Calculated properties

When smithsonite (zinc carbonate) [R-3c] is calculated with HSE06, the conventional cell volume (hexagonal axes) is 284.1 Å³ and the number of atoms in the cell is 30. We ran PET-OMat-S (machine-learned potential) on tetragonal Cr2Nb [I41/amd] and found that its conventional cell volume (12 atoms) is 168.0 Å³. We ran r2SCAN+rVV10 on triclinic SiAsS [P-1] and found that its conventional cell volume (Z = 2) is 139.4 Å³. When triclinic Mo15PtO47 [P1] is calculated with r²SCAN, the conventional cell volume is 861.8 Å³, the number of atoms in the cell is 63 and the volume per atom is 13.68 Å³. When hexagonal Co2Fe3Ge3 [P63/mcm] is calculated with r²SCAN, the conventional cell volume is 196.8 Å³, the number of formula units Z is 2 and the volume per atom is 12.30 Å³. We ran PBEsol on β-tin nitride [P63/m] and found that its conventional cell volume is 232.0 Å³, its number of atoms in the cell is 14 and its volume per atom is 16.57 Å³. We ran SCAN on monoclinic sodium antimony disulfide and found that its conventional cell volume is 380.3 Å³, its number of atoms in the cell is 16 and its volume per atom is 23.77 Å³. We ran r²SCAN on rhombohedral In2Pd4GdMg [R-3m] and found that its conventional cell volume (hexagonal axes) is 436.3 Å³ and its number of atoms in the cell is 24. We ran PET-OMAD-S (machine-learned potential) on orthorhombic molybdenum phosphide (MoP) [Pnma] and found that its conventional cell volume (Z = 4) is 113.4 Å³. We ran MS-B86bl on CaNi4SiP2 [P4/mmm] and found that its conventional cell volume (Z = 1) is 107.7 Å³. We ran r2SCAN+rVV10 on monoclinic MgAgPS4 [Pc] and found that its conventional cell volume is 296.2 Å³ and its number of formula units Z is 2. When tetragonal CrMg4STe4 [I-4] is calculated with PET-OMat-S (machine-learned potential) (remark: doubtful: it relaxed to a cell whose proportions differ from the given one's by over 8%), the conventional cell volume (Z = 2) is 624.6 Å³.